* In5 La1 Rh2 (Immm): r²SCAN interband ε_2 at 3 eV 14, interband ε_2 at 5 eV 9.5
* O10 Sn4 Ti1 (P-1), neutral vacant titanium site (Va_Ti), Ti-rich: r²SCAN formation energy 16.23 eV
* K2 Sb2 Se6 Ti1 (C2/m), 121Sb Mössbauer spectrum: r2SCAN+rVV10 δ(Sb) relative to InSb -7.25 mm/s, nuclear quadrupole coupling constant of antimony -0.84 mm/s, antimony electric field gradient (V_zz) 1.92 ×10²¹ V/m², electric field gradient asymmetry η at the antimony nucleus 0.16
* C3 Mo2 Ti2 (C2/m), (001)-oriented surface, top layer Mo, then C: r²SCAN vertical relaxation of surface molybdenum (negative towards the centre of the slab) -0.13 Å
* Cu2SiS3 (Cmc21): HSE06 highest Γ-point phonon frequency without LO–TO splitting (HSE06) 573 cm⁻¹, HSE06 differential Raman cross section per unit volume of the most intense peak between 150 and 450 cm⁻¹ 995.9 10⁻⁹ per cm and steradian, total Raman dS/dΩ (HSE06, non-LO modes, 150–450 cm⁻¹) 2888.3 10⁻⁹ per cm and steradian, area of the dominant Raman band in the 150–450 cm⁻¹ window normalised to the whole-spectrum area, from the HSE06 hybrid functional 28 %, HSE06 frequency of the most intense Raman mode in the 150–450 cm⁻¹ range 341 cm⁻¹
* Nb3Ni4 (I4/mmm): r²SCAN calculated density 8.845 g/cm3, avg. NN distance r_NN 2.582 Å, lattice parameter a 3.155 Å, unit-cell parameter c 19.37 Å, mean first-shell distance at the Ni site 2.708 Å
* TaV2Mo3 (Cmmm): vdW-DF2 calculated band-gap energy 0.00 eV
* K1 O2 Sc1 (R-3m): r²SCAN (remark: without LO-TO splitting) highest optical phonon frequency at Γ 534 cm⁻¹